First-principles data

With r²SCAN+rVV10, we obtain for PtFr2Cl6 (#225) a conventional cell volume of 1097 Å³ and a number of formula units Z of 4.
With r²SCAN+U, we obtain for Ti3Cr5Li4O16 (#3) a unit cell volume of 284.5 Å³ and a number of atoms in the cell of 28.
With r²SCAN+rVV10, we obtain for vanadium metal (#223) a unit cell volume of 107.3 Å³ and a number of atoms in the cell of 8.
Calculations on HgSnAsBi (R3m) with PBE yield a cell volume (hexagonal axes, 12 atoms) of 422.8 Å³.